compound  symmetry  theory  remark  result
tetragonal FePd(001)/cubic BeS(110) junction  -  r2SCAN+rVV10  this method failed a lab check: work of separation  work of separation (WoS) 1.46 J/m^2
orthorhombic SBr3Cl  #31  r2SCAN+rVV10  -  m_e* along c 1.2 m0; electron effective mass m_e* along the a direction 1.2 m0